Task: estimate the r2SCAN result for the (10-11) surface of freboldite (CoSe) (terminated by half a layer of Co, with Se beneath).
Answer: site-projected magnetic moment of the outermost Co atoms 1.86 μ_B

Q: What does r²SCAN+U give for the (10-10) surface of CuCrO2 (space group P63/mmc) (ending in CuO2 over 2 Cr)?
A: The site-projected magnetic moment of the outermost Cr atoms is 2.37 μ_B.

Q: What does r²SCAN+U give for a (010)-oriented Mo1 O4 Sc1 surface (space group Pbcn) (terminated by 2 O, with Mo beneath)?
A: The site-projected magnetic moment of the outermost Mo atoms is 0.46 μ_B.

Q: What does r2SCAN give for a (110)-oriented B6 Fe3 Y4 surface (space group C2/m) (terminated by half a layer of B, with Y, Y, 2 B and Fe beneath)?
A: The site-projected magnetic moment of the outermost Fe atoms is 2.17 μ_B.

Q: What does r2SCAN give for a (001)-oriented Cu3 O4 Sr1 surface (space group P4/mmm) (terminated by half a layer of Sr, with Cu3O4 beneath)?
A: The site-projected magnetic moment of the outermost Cu atoms is 0.54 μ_B.

Q: What does r²SCAN+U give for the (100) surface of Na3Fe(CO3)(PO4) (space group P21/m) (ending in O over O and NaFeO2)?
A: The site-projected magnetic moment of the outermost Fe atoms is 3.43 μ_B.

Q: What does r²SCAN+U give for a (010)-oriented As1 Co1 H1 O5 Sr1 surface (space group P212121) (O-terminated, with H and 2 O beneath)?
A: The site-projected magnetic moment of the outermost Co atoms is 2.51 μ_B.

Task: estimate the r²SCAN+U result for a (010)-oriented Co1 Nd2 O14 S2 Te2 surface (space group P-1) (O-terminated, with O and O beneath) (remark: 4f moments left out).
Answer: site-projected magnetic moment of the outermost Co atoms 2.62 μ_B

Q: What does r²SCAN+U give for a (21-34)-oriented Ca1 O2 V1 surface (space group R-3m) (Ca1 O2 V1-terminated, with Ca1 O2 V1 beneath)?
A: The site-projected magnetic moment of the outermost V atoms is 1.99 μ_B.

Q: What does r2SCAN give for the (01-12) surface of Mn3C2 (space group R-3c) (ending in Mn over C)?
A: The site-projected magnetic moment of the outermost Mn atoms is 2.77 μ_B.

Task: estimate the r²SCAN+U result for a (0001)-oriented F6 Ni1 Ru1 surface (space group R-3) (terminated by half a layer of Ni, with 3 F beneath).
Answer: site-projected magnetic moment of the outermost Ni atoms 1.72 μ_B and site-projected magnetic moment of the outermost Ru atoms 1.07 μ_B

Q: What does r2SCAN give for a (10-10)-oriented D019 Sc3In surface (ScIn-terminated, with 2 Sc beneath)?
A: The site-projected magnetic moment of the outermost Sc atoms is 0.00 μ_B.